Computed values

Crystal	Symmetry	Theory	Result
Zr2PdZn	Fm-3m	PBE	density 7.80 g/cm³; energy above competing phases 102 meV/atom; cohesive energy 4.67 eV/atom; states at Fermi level 1.44 per eV per atom
TiPdAl	Cmcm	PBE	largest atomic moment 0.76 μB; magnetisation 0.25 T; size of the spin polarisation at Fermi level 15 %; lead of parallel spins over the best other order 8 meV per magnetic atom